When brannerite-type CuV2O6 (C2/m) is calculated with r²SCAN, the conventional cell volume (Z = 2) is 198.2 Å³.
When Cd2Zn4S2TeSe3 (C2) is calculated with PBEsol, the conventional cell volume (24 atoms) is 575.0 Å³.